DFT results

r²SCAN gives tetragonal Ag6Ca in I4/mmm a unit cell volume of 274.7 Å³ and a number of formula units Z of 2.

r²SCAN predicts that Hf4Se in I-42d has a unit cell volume (Z = 4) of 423.4 Å³.

HSE gives Ta6C5 in C2/m a unit cell volume (Z = 2) of 261.4 Å³.

GGA-PBE gives orthorhombic NaB15 in Imma a unit cell volume of 506.2 Å³, a number of formula units Z of 4 and a volume per atom of 7.910 Å³.